NaInW2O8 in P2/c (gap: HSE06, wavelength: 589, thickness: 500) was studied in r²SCAN, where its calculated EP at the smallest direct gap equals 0.13 eV.

Y3Zr9Pt9Au3Sb16 in R3 was studied in r²SCAN, where its calculated EP at the smallest direct gap equals 0.14 eV.

Within r2SCAN+U, Cr3Rh2O12 in R-3 is found to have a calculated EP at the smallest direct gap of 0.02 eV, a calculated energy of the absorption threshold above the fundamental gap of 0.03 eV, a birefringence at a wavelength of 589 nm of 0.216 and a refractive index at a wavelength of 589 nm of 2.80.